ilmenite-type SnZnO₃ was studied in HSE06 hybrid DFT, where its cell volume V (hexagonal axes, Z = 6) equals 342.6 Å³ and its volume per atom equals 11.42 Å³.